Computed values

Formula; Symmetry; Method; Remark; Formation energy per atom [eV/atom]
Tm2CuB4O10; P21/c, monoclinic; r2SCAN; -; -2.88
LiRhS2 (lithium rhodium sulfide); R-3m, rhombohedral; PET-MAD-S 1.6 (machine-learned potential); -; -0.97
WMoSe4 (tungsten molybdenum selenide); Ama2, orthorhombic; r2SCAN+rVV10; -; -0.66
Tl2CdGeS4; I-42m, tetragonal; LDA; -; -0.52
TlFe(SO4)2; R-3, rhombohedral; r2SCAN+U; -; -1.59
Cd4MgSeTe4; R3m, rhombohedral; PET-OMat-S (machine-learned potential); -; -0.57
IrHCl6; C2/m, monoclinic; r2SCAN+rVV10; -; -0.56
CaPtPb2O6 (calcium platinum lead oxide); Cmmm, orthorhombic; LAK; doubtful: it includes the strain energy of another functional's geometry; -1.55